Crystal; Symmetry; Functional; Remark; Result
In20Ni11Ho4; #12; r2SCAN meta-GGA; -; "formation energy relative to the convex hull 10 meV atom⁻¹; DOS at EF 0.38 per eV per atom; γ_band 31.2 mJ/(mol K²); crystallographic density Dx 9.14 g/cm^3"
Ag3Sn with Pt substituted for 7 of the 18 Ag atoms; -; r2SCAN meta-GGA; it fails the test of stability; "volume change relative to the constituent elements -6.23 %; formation enthalpy ΔHf -0.193 eV/atom; E(compound) − E(competing phases) 0.15 eV/atom"